First-principles data

La5BiSb4 in R-3m
functional: r2SCAN+rVV10
states at the Fermi level per eV per atom of its element (La 5d): 0.065
states at the Fermi level per eV per atom of its element (La 4f): 0.018
states at the Fermi level per eV per atom of its element (Bi 6s): 0.00
states at the Fermi level per eV per atom of its element (Bi 6p): 0.086
states at the Fermi level per eV per atom of its element (Sb 5s): 0.00
states at the Fermi level per eV per atom of its element (Sb 5p): 0.059

Ca2Mg2Zn in Cmc21, No. 36
functional: r2SCAN
plasma frequency: 3.44 eV
rms Fermi velocity: 4.54 ×10⁵ m/s
resistivity times mean free path: 20.2 ×10⁻¹⁶ Ω m²
lowest plasma frequency: 2.18 eV
highest plasma frequency: 4.03 eV
resistivity times mean free path along best axis: 14.7 ×10⁻¹⁶ Ω m²

amorphous Sn47Ga45Zn8 oxide
functional: r2SCAN+rVV10
remark: a learned potential made the glass
harmonic heat capacity (500 K): 0.500 J/(g K)
harmonic heat capacity (600 K): 0.517 J/(g K)

4H-SiC in P63mc, No. 186, Ni_C, at (0, 0, 0.19), Wyckoff 2a
functional: DD-RSH-CAM
transition level above valence band (-1/-2): 3.33 eV
transition level below conduction band (-1/-2): 0.03 eV